We ran MACE-MPA-0 (machine-learned potential) on C₄Ta₃Zr (P2₁/m, no. 11) and found that its unit cell volume is 185.2 Å³ and its number of atoms in the cell is 16.